Pt5GaBi [P4/mmm, #123] | r2SCAN meta-GGA | mean atoms-in-molecules (AIM) charge on Pt: -0.36 e | mean atoms-in-molecules (AIM) charge on Ga: 1.05 e | mean atoms-in-molecules (AIM) charge on Bi: 0.77 e
Na3Sr2TaO6 [C2/m, #12] | r2SCAN meta-GGA | mean atoms-in-molecules (AIM) charge on Na: 0.87 e | mean atoms-in-molecules (AIM) charge on Sr: 1.55 e | mean atoms-in-molecules (AIM) charge on Ta: 2.94 e | mean atoms-in-molecules (AIM) charge on O: -1.44 e
CaPdAuBi [F-43m] | r2SCAN meta-GGA | mean atoms-in-molecules (AIM) charge on Ca: 1.39 e | mean atoms-in-molecules (AIM) charge on Pd: -0.65 e | mean atoms-in-molecules (AIM) charge on Au: -0.85 e | mean atoms-in-molecules (AIM) charge on Bi: 0.11 e
Ti3VZn4 [Pmmm, #47] | r2SCAN meta-GGA | mean atoms-in-molecules (AIM) charge on Ti: 1.02 e | mean atoms-in-molecules (AIM) charge on V: 0.52 e | mean atoms-in-molecules (AIM) charge on Zn: -0.89 e
RhIr2Zn3Ga3 [P-62m, #189] | r2SCAN meta-GGA | mean atoms-in-molecules (AIM) charge on Rh: -0.93 e | mean atoms-in-molecules (AIM) charge on Ir: -1.06 e | mean atoms-in-molecules (AIM) charge on Zn: 0.49 e | mean atoms-in-molecules (AIM) charge on Ga: 0.53 e
PdAu2 [C2/m, #12] | r2SCAN meta-GGA | mean atoms-in-molecules (AIM) charge on Pd: 0.08 e | mean atoms-in-molecules (AIM) charge on Au: -0.04 e
Sm2NiSnO6 [P2_1/c, #14] | r²SCAN+U | mean atoms-in-molecules (AIM) charge on Sm: 2.20 e | mean atoms-in-molecules (AIM) charge on Ni: 1.33 e | mean atoms-in-molecules (AIM) charge on Sn: 2.51 e | mean atoms-in-molecules (AIM) charge on O: -1.37 e
FrSb2S4 [P-1, #2] | r²SCAN+rVV10 | mean atoms-in-molecules (AIM) charge on Fr: 0.83 e | mean atoms-in-molecules (AIM) charge on Sb: 1.21 e | mean atoms-in-molecules (AIM) charge on S: -0.81 e
C13H14N2O2 [P-1, #2] | r²SCAN+rVV10 | mean atoms-in-molecules (AIM) charge on C: 0.31 e | mean atoms-in-molecules (AIM) charge on H: 0.08 e | mean atoms-in-molecules (AIM) charge on O: -1.23 e | mean atoms-in-molecules (AIM) charge on N: -1.33 e
Ti4Cr2Zn3C3 [C2/c] | r2SCAN meta-GGA | mean atoms-in-molecules (AIM) charge on Ti: 1.51 e | mean atoms-in-molecules (AIM) charge on Cr: 0.86 e | mean atoms-in-molecules (AIM) charge on Zn: -0.72 e | mean atoms-in-molecules (AIM) charge on C: -1.87 e
LiTl3U2S6 [C2/m, #12] | r²SCAN+rVV10 | mean atoms-in-molecules (AIM) charge on Li: 0.92 e | mean atoms-in-molecules (AIM) charge on Tl: 0.60 e | mean atoms-in-molecules (AIM) charge on U: 2.07 e | mean atoms-in-molecules (AIM) charge on S: -1.14 e
Cs2Pd3(P2O7)2 [Cmc2_1, #36] | r2SCAN meta-GGA | mean atoms-in-molecules (AIM) charge on Cs: 0.93 e | mean atoms-in-molecules (AIM) charge on Pd: 1.00 e | mean atoms-in-molecules (AIM) charge on P: 3.85 e | mean atoms-in-molecules (AIM) charge on O: -1.45 e
CaMg2In2 [I4/mmm, #139] | r2SCAN meta-GGA | mean atoms-in-molecules (AIM) charge on Ca: 1.41 e | mean atoms-in-molecules (AIM) charge on Mg: 1.36 e | mean atoms-in-molecules (AIM) charge on In: -2.06 e
ordered LaGa0.125Al0.875O3 [Pm-3m, #221] | r2SCAN meta-GGA | mean atoms-in-molecules (AIM) charge on La: 2.16 e | mean atoms-in-molecules (AIM) charge on Ga: 2.04 e | mean atoms-in-molecules (AIM) charge on Al: 2.60 e | mean atoms-in-molecules (AIM) charge on O: -1.56 e
C8H2Cl2N2O2 [Pnma] | r²SCAN+rVV10 | mean atoms-in-molecules (AIM) charge on C: 0.50 e | mean atoms-in-molecules (AIM) charge on H: 0.66 e | mean atoms-in-molecules (AIM) charge on O: -1.22 e | mean atoms-in-molecules (AIM) charge on N: -1.30 e | mean atoms-in-molecules (AIM) charge on Cl: -0.16 e
Lu2Co12P7 [P-6] | r2SCAN meta-GGA | mean atoms-in-molecules (AIM) charge on Lu: 1.69 e | mean atoms-in-molecules (AIM) charge on Co: 0.11 e | mean atoms-in-molecules (AIM) charge on P: -0.68 e
NdRuSi [P4/nmm, #129] | r2SCAN meta-GGA | mean atoms-in-molecules (AIM) charge on Nd: 1.32 e | mean atoms-in-molecules (AIM) charge on Ru: -1.01 e | mean atoms-in-molecules (AIM) charge on Si: -0.31 e
Sc4Ir3Zn [I4/mmm, #139] | r2SCAN meta-GGA | mean atoms-in-molecules (AIM) charge on Sc: 1.60 e | mean atoms-in-molecules (AIM) charge on Ir: -1.92 e | mean atoms-in-molecules (AIM) charge on Zn: -0.64 e
Re7B3 [P6_3mc, #186] | r2SCAN meta-GGA | mean atoms-in-molecules (AIM) charge on Re: 0.24 e | mean atoms-in-molecules (AIM) charge on B: -0.56 e
AgGa2Se4 [I-4, #82] | r²SCAN+rVV10 | mean atoms-in-molecules (AIM) charge on Ag: 0.36 e | mean atoms-in-molecules (AIM) charge on Ga: 1.05 e | mean atoms-in-molecules (AIM) charge on Se: -0.62 e
BaAu4Sn6 [P-6m2, #187] | r2SCAN meta-GGA | mean atoms-in-molecules (AIM) charge on Ba: 1.33 e | mean atoms-in-molecules (AIM) charge on Au: -0.91 e | mean atoms-in-molecules (AIM) charge on Sn: 0.39 e
MgIr2O6 [P321] | r2SCAN meta-GGA | mean atoms-in-molecules (AIM) charge on Mg: 1.75 e | mean atoms-in-molecules (AIM) charge on Ir: 2.05 e | mean atoms-in-molecules (AIM) charge on O: -0.98 e
Ca2Au15Bi2 [R-3m, #166] | r2SCAN meta-GGA | mean atoms-in-molecules (AIM) charge on Ca: 1.52 e | mean atoms-in-molecules (AIM) charge on Au: -0.26 e | mean atoms-in-molecules (AIM) charge on Bi: 0.41 e
Sr2Pt4GaGe3 [P-4m2, #115] | r2SCAN meta-GGA | mean atoms-in-molecules (AIM) charge on Sr: 1.43 e | mean atoms-in-molecules (AIM) charge on Pt: -1.08 e | mean atoms-in-molecules (AIM) charge on Ga: 0.52 e | mean atoms-in-molecules (AIM) charge on Ge: 0.31 e
La3CTe2 [C2/c] | r²SCAN+rVV10 | mean atoms-in-molecules (AIM) charge on La: 1.56 e | mean atoms-in-molecules (AIM) charge on C: -2.04 e | mean atoms-in-molecules (AIM) charge on Te: -1.32 e
KCa12Si4O18(SO4)2F [R-3m] | r2SCAN meta-GGA | mean atoms-in-molecules (AIM) charge on K: 0.91 e | mean atoms-in-molecules (AIM) charge on Ca: 1.61 e | mean atoms-in-molecules (AIM) charge on Si: 3.30 e | mean atoms-in-molecules (AIM) charge on S: 4.06 e | mean atoms-in-molecules (AIM) charge on O: -1.56 e | mean atoms-in-molecules (AIM) charge on F: -0.85 e
SrCa2I6 [C2/m] | r²SCAN+rVV10 | mean atoms-in-molecules (AIM) charge on Sr: 1.53 e | mean atoms-in-molecules (AIM) charge on Ca: 1.53 e | mean atoms-in-molecules (AIM) charge on I: -0.76 e
BaBiBS4 [C2/m, #12] | r2SCAN meta-GGA | mean atoms-in-molecules (AIM) charge on Ba: 1.56 e | mean atoms-in-molecules (AIM) charge on Bi: 1.28 e | mean atoms-in-molecules (AIM) charge on B: 1.80 e | mean atoms-in-molecules (AIM) charge on S: -1.16 e
Ca2PdSi2 [P4/mbm] | r2SCAN meta-GGA | mean atoms-in-molecules (AIM) charge on Ca: 1.32 e | mean atoms-in-molecules (AIM) charge on Pd: -0.96 e | mean atoms-in-molecules (AIM) charge on Si: -0.84 e
TiVZn2 [P4/mmm, #123] | r2SCAN meta-GGA | mean atoms-in-molecules (AIM) charge on Ti: 1.09 e | mean atoms-in-molecules (AIM) charge on V: 0.50 e | mean atoms-in-molecules (AIM) charge on Zn: -0.79 e
K4NaMg3F12 [Im-3m, #229] | r2SCAN meta-GGA | mean atoms-in-molecules (AIM) charge on K: 0.90 e | mean atoms-in-molecules (AIM) charge on Na: 0.89 e | mean atoms-in-molecules (AIM) charge on Mg: 1.79 e | mean atoms-in-molecules (AIM) charge on F: -0.82 e
NbRhSn [F-43m] | r2SCAN meta-GGA | mean atoms-in-molecules (AIM) charge on Nb: 1.30 e | mean atoms-in-molecules (AIM) charge on Rh: -1.41 e | mean atoms-in-molecules (AIM) charge on Sn: 0.11 e